First-principles data

[Boltzmann equation in the hybrid HSE06] zircon ScVO4: relative coherence contribution to the lattice thermal conductivity at 300 K (BTE, HSE06) = 21.84 %, κ_L anisotropy (max/min) at 300 K from the HSE06 phonon BTE = 1.01, κ_L along the lowest-κ direction at 300 K (HSE06, BTE) = 3.49 W/(m K), mean relative phonon linewidth at 300 K (HSE06) = 4.4 %, average lattice thermal conductivity at 300 K (HSE06) = 3.52 W/(m K)
[Boltzmann equation in the hybrid HSE06] WMoO4 (P-1, #2): relative coherence contribution to the lattice thermal conductivity at 300 K (BTE, HSE06) = 0.84 %, phonon ⟨Γ/ω⟩ at 300 K (HSE06, BTE) = 0.77 %
[Boltzmann equation in the hybrid HSE06] Ca11Fe2N10 (Cm, #8): relative coherence contribution to the lattice thermal conductivity at 300 K (BTE, HSE06) = 17.83 %, phonon ⟨Γ/ω⟩ at 300 K (HSE06, BTE) = 2.41 %
[Boltzmann equation in the hybrid HSE06] Ag2CdZn3Ga2Se8 (P1, #1): relative coherence contribution to the lattice thermal conductivity at 300 K (BTE, HSE06) = 5.08 %, ratio of the largest to the smallest principal lattice thermal conductivity at 300 K calculated with the HSE06 hybrid functional = 1.14, smallest principal value of the lattice thermal conductivity tensor at 300 K (HSE06) = 2.47 W/(m K), mean relative phonon linewidth at 300 K (HSE06) = 2.2 %, average lattice thermal conductivity at 300 K from the Boltzmann transport equation (HSE06) = 2.62 W/(m K)
[Boltzmann equation in the hybrid HSE06] Cu2CdSnTe2S2 (Fmm2): relative coherence contribution to the lattice thermal conductivity at 300 K (BTE, HSE06) = 2.67 %, κ_L anisotropy (max/min) at 300 K from the HSE06 phonon BTE = 1.32, smallest principal value of the lattice thermal conductivity tensor at 300 K (HSE06) = 2.80 W/(m K), phonon ⟨Γ/ω⟩ at 300 K (HSE06, BTE) = 3.48 %, average lattice thermal conductivity at 300 K from the Boltzmann transport equation (HSE06) = 3.29 W/(m K)